Computed values

We ran DFT-PBE on TiBr3 in P-1 and found that its unit cell volume is 262.4 Å³, its number of formula units Z is 2 and its volume per atom is 32.80 Å³.
We ran DFT-r2SCAN on AuAgCl$_{6}$ in #149 and found that its unit cell volume is 189.7 Å³ and its number of formula units Z is 1.
We ran DFT-r2SCAN on KCo$_{2}$S$_{2}$ in #139 and found that its unit cell volume (10 atoms) is 184.5 Å³.
We ran DFT-r2SCAN on Ho3OsO7 in C2221 and found that its unit cell volume (Z = 4) is 564.1 Å³ and its volume per atom is 12.82 Å³.
When Ba$_{2}$Mg$_{2}$SiGe in #26 is calculated with DFT-PBEsol, the unit cell volume is 323.5 Å³ and the number of atoms in the cell is 12.
When CoNiSi$_{4}$ in #123 is calculated with GFN1-xTB (tight binding), the unit cell volume is 84.92 Å³ and the number of formula units Z is 1.
We ran DFT-PBE on CdAlGaTe$_{4}$ in #82 and found that its unit cell volume (14 atoms) is 473.8 Å³.
When K3NaMo2O8 in P-3m1 is calculated with DFT-r2SCAN, the unit cell volume is 237.2 Å³ and the number of formula units Z is 1.
We ran SevenNet-0+D3(BJ) (machine-learned potential) on ScAlN$_{2}$ in #160 and found that its unit cell volume (hexagonal axes) is 146.6 Å³ and its number of formula units Z is 3.
We ran DFT-r2SCAN on cubic perovskite SrNbO$_{3}$ in #221 and found that its unit cell volume is 65.81 Å³ and its number of atoms in the cell is 5.
When BAl4As4Sb in Imm2 is calculated with DFT-PBEsol, the unit cell volume (20 atoms) is 440.1 Å³.
We ran DFT-r2SCAN on GeBi$_{2}$Se$_{4}$ in #119 and found that its unit cell volume is 387.3 Å³, its number of atoms in the cell is 14 and its volume per atom is 27.67 Å³.
We ran r2SCAN+rVV10 on Ca2BeAs2 in Ibam and found that its unit cell volume (Z = 4) is 431.6 Å³.
When Cs$_{2}$AuBiBr$_{6}$ in #123 is calculated with WC, the unit cell volume is 362.9 Å³ and the number of formula units Z is 1.
We ran PET-OMat-S (machine-learned potential) on Th$_{2}$Cu in #140 and found that its unit cell volume is 308.4 Å³ and its number of atoms in the cell is 12.
When Au$_{2}$Pd$_{3}$In in #187 is calculated with DFT-r2SCAN, the unit cell volume is 102.5 Å³ and the number of atoms in the cell is 6.